Mn2VS4 in C2/m | PBEsol+SOC | magnetic moment per formula unit 5.15 μB
SmZn5 in P6/mmm | r2SCAN (remark: other calculations of this phase find no net moment) | magnetic moment per formula unit 5.83 μB
ScFeO3 in Amm2 | PBEsol+SOC (remark: not the ground state) | magnetic moment per formula unit 4.22 μB
RbGaSi2Te6 in P1 | r2SCAN+rVV10 | magnetic moment per formula unit 0.00 μB
HgCr2O4 in I41/amd | HSE06 | magnetic moment per formula unit 0.00 μB
DyMg3 in P63/mmc | PBE (remark: 4f moments left out) | magnetic moment per formula unit 0.00 μB
RuBe2H6 in C2/m | r2SCAN | magnetic moment per formula unit 0.00 μB
Rb2MgPa2Se6 in C2/m | r2SCAN+rVV10 | magnetic moment per formula unit 0.00 μB
CuAu4 in R-3m | r2SCAN | magnetic moment per formula unit 0.00 μB
ramsdellite MnO2 in Pnma | r2SCAN | magnetic moment per formula unit 0.00 μB
PuMoC2 in Pnma | r2SCAN | magnetic moment per formula unit 0.00 μB
Co5Pt in Cmmm | PBEsol | magnetic moment per formula unit 8.66 μB